formula & space group & case & functional & remark & result & experimental value \\
\hline
orthorhombic copper germanium selenide & Imm2, No. 44 & holes in the valence band & r2SCAN with spin–orbit coupling & The undoped crystal's own electrons and holes change the coefficient by 10 μV/K or more up to 10²¹ per cm³ at 300 K, up to 10²¹ at 600 K and up to 10²¹ at 900 K, and the second set's often at heavier doping and lower temperature too. Those values, of which some even have their sign reversed, hang on the overlap, and on giving electrons and holes the same relaxation time. r2SCAN can close a real gap & thermoelectric power (TEP) at room temperature with doping of 1e+18 per cubic centimetre 3 μV K⁻¹; thermoelectric power (TEP) at room temperature with doping of 1e+19 per cubic centimetre 3 μV K⁻¹; thermoelectric power (TEP) at room temperature with doping of 1e+20 per cubic centimetre 7 μV K⁻¹; thermoelectric power (TEP) at room temperature with doping of 1e+21 per cubic centimetre 25 μV K⁻¹ & - \\
NbTi$_2$Zn$_3$ & P4/mmm, No. 123 & - & DFT (PBEsol) & - & formation energy per atom -0.2 eV per atom & - \\
TlC3ON3 & C2/c & - & r2SCAN meta-GGA & - & electron DOS effective mass 5.4 m_e; effective density of states for electrons at room temperature 3.1e+20 per cm³; spacing of the two lowest CBs 0.00 eV; hole effective mass 2.6 m_e; m$_h$* (DOS) 4.3 m_e; N$_v$ at room temperature 2.2e+20 per cm³ & - \\
C-type scandium oxide & - & holes in the valence band & HSE06 with spin–orbit coupling & - & thermoelectric power (TEP) at 900 K with doping of 1e+18 per cubic centimetre 821 μV K⁻¹; thermoelectric power (TEP) at 900 K with doping of 1e+19 per cubic centimetre 622 μV K⁻¹; thermoelectric power (TEP) at 900 K with doping of 1e+20 per cubic centimetre 424 μV K⁻¹; thermoelectric power (TEP) at 900 K with doping of 1e+21 per cubic centimetre 223 μV K⁻¹ & - \\
B$_{22}$H$_2$Li$_2$O$_{43}$Sr$_8$ & P$\bar{1}$, No. 2 & - & r2SCAN meta-GGA & - & elastic modulus c$_{24}$ -3.2 GPa; elastic modulus c$_{25}$ -3.0 GPa; elastic modulus c$_{26}$ -0.9 GPa; elastic modulus c$_{34}$ -4.2 GPa; elastic modulus c$_{35}$ 7.4 GPa; elastic modulus c$_{36}$ 4.1 GPa & - \\
Sc3Mn3Al7Si5 & P63/mmc & (10-10) surface, ending in 4 Al over Si & r2SCAN meta-GGA & - & electron work function 4.4 eV & - \\
Cl$_4$ErNa(100) slab & P2/c, No. 13 & top layer half a plane of Na, then Cl, from the bulk band edges & r2SCAN+rVV10 & 4f levels left out & E$_{vac}$ − E$_{CBM}$ 1.6 eV & - \\
BiGeNaS$_3$ & P2$_1$/m, No. 11 & - & r2SCAN meta-GGA & - & E$_g$ (r2SCAN, no SOC) 1.26 eV & - \\
La2PtSn4 & Amm2 & - & r2SCAN meta-GGA & - & L* (CIELAB colour) 77; CIELAB a* 1; color parameter b* 5; colour coordinate C* (CIELAB) 5 & - \\
CHfTeZr & P$\bar{6}$m2, No. 187 & - & r2SCAN meta-GGA & - & N(E$_F$) with SOC 0.20 per eV per atom & - \\
PdSi$_2$Y$_3$Zn$_3$ & P$\bar{6}$2m, No. 189 & - & r2SCAN+rVV10 & - & density of states within about 0.2 eV of the Fermi energy 0.395 states/eV per atom & - \\
Bi$_2$HfS$_5$ & Cmcm, No. 63 & - & r2SCAN+rVV10 & - & splitting of the top two valence bands 0.36 eV & - \\
MgSc$_2$Sn$_2$(100) slab & P4/mbm, No. 127 & 11.1-Å-thick slab & DFT-LDA & - & calculated band-gap energy 0.0 eV & - \\
Tl5At3Br2 & C2/m & - & r2SCAN+rVV10 & - & formation energy per atom -0.7 eV per atom & - \\
Ga$_4$SSe$_3$ & P6$_3$mc, No. 186 & - & r2SCAN+rVV10 & - & E above hull 8 meV/atom; cohesion energy 3.61 eV per atom; theoretical density 4.78 g/cm^3 & - \\
anti-Ruddlesden-Popper Ca$_4$OSb$_2$ & - & free carriers (electrons) & r2SCAN with spin–orbit coupling & - & thermoelectric power (TEP) at room temperature with doping of 1e+18 per cubic centimetre -346 μV K⁻¹; thermoelectric power (TEP) at room temperature with doping of 1e+19 per cubic centimetre -163 μV K⁻¹; thermoelectric power (TEP) at room temperature with doping of 1e+20 per cubic centimetre -49 μV K⁻¹ & - \\
BaN$_8$OSi$_6$ & Imm2, No. 44 & N antisite on the Si site, on the 8e position, fractional coordinates 0.2, 0.34, 0.97 & HSE06 hybrid DFT & further charges may be stable & (+1/0) CTL above the VBM 1.22 eV; (+1/0) CTL below the CBM 4.40 eV; (0/-1) CTL above the VBM 1.35 eV; (0/-1) CTL below the CBM 4.27 eV; (-1/-2) CTL above the VBM 2.96 eV; (-1/-2) CTL below the CBM 2.67 eV & - \\
Mo$_2$Si$_3$Ta$_2$W & Ibam, No. 72 & - & r2SCAN meta-GGA & - & real part of the dielectric function at 633 nm 0.83; imaginary dielectric function ε$_2$(633 nm) 24 & - \\
Ga on AlGaSb2(110) & - & - & r2SCAN meta-GGA & - & interfacial energy γ 0.62 J/m2 & - \\
paramontroseite vanadium dioxide & - & under biaxial strain of +1.2% in the (010) plane & HSE12s & doubtful & calculated band-gap energy 1.9 eV & unstrained VO2 (monoclinic): band gap = 0.7 eV (semiconducting phase below 68 C) \\
Al$_2$AuZr$_2$ & C2/m, No. 12 & - & r2SCAN meta-GGA & - & unscreened free-carrier plasma energy ħω_p 3.07 eV; lowest of the three principal unscreened plasma energies 2.80 eV; lowest plasmon energy ħω_pl 15.44 eV; negative of the ratio of the real to the imaginary part of the permittivity at 633 nm 0.11; solar absorptance of an opaque sample 45 %; visible light transmittance of a 10 nm film 31 % & - \\
Li2NiNpO6 & P1 & - & r2SCAN+U & - & N$_v$ at room temperature 5.2e+19 per cm³; splitting between the top valence band and the next same-spin band 0.42 eV; energy distance to the opposite-spin VBM 0.26 eV & - \\
AgBF4 & Pnma & electrons & r2SCAN with spin–orbit coupling & - & thermoelectric power (TEP) at 600 K with doping of 1e+18 per cubic centimetre -522 μV K⁻¹; thermoelectric power (TEP) at 600 K with doping of 1e+19 per cubic centimetre -325 μV K⁻¹; thermoelectric power (TEP) at 600 K with doping of 1e+20 per cubic centimetre -145 μV K⁻¹ & - \\
Cr$_3$Nb$_2$Ni$_7$P$_{11}$S$_2$ & P3m1, No. 156 & - & r2SCAN meta-GGA & - & V/N 14 A^3/atom & - \\